Computed values

DFT (r2SCAN) gives Ga₅CuSe₈ [P-42m] an average effective mass of the heavier carrier of 1.36 mₑ.
r2SCAN+rVV10 gives zinc diarsenide (ZnAs₂) [P2₁/c] an average effective mass of the heavier carrier of 0.31 mₑ.
DFT (r2SCAN) predicts that ZnSr₂P₂ [Pmmn] has an average effective mass of the heavier carrier of 0.39 mₑ.
r2SCAN+rVV10 predicts that Ca3GeSe4 [Pmn21] has an average effective mass of the heavier carrier of 0.29 mₑ.
r2SCAN+rVV10 predicts that CsGeI2Br [Pm] has an average effective mass of the heavier carrier of 0.17 mₑ.
r2SCAN+rVV10 gives WOBr4 [I4] an average effective mass of the heavier carrier of 2.95 mₑ.
r2SCAN+rVV10 gives RhAsTe [P2₁3] an average effective mass of the heavier carrier of 1.42 mₑ.
DFT (r2SCAN) predicts that InCuBaSe₃ [Cmcm] has an average effective mass of the heavier carrier of 1.46 mₑ.